DFT results

Formula; Space group; Theory; Result
CrBaKO3I; P4/nmm, no. 129; r2SCAN+rVV10; "conventional cell volume (14 atoms) 268.9 Å³; volume per atom 19.21 Å³"
La5O4F7; C2, no. 5; r2SCAN meta-GGA; "conventional cell volume (Z = 4) 985.0 Å³; volume per atom 15.39 Å³"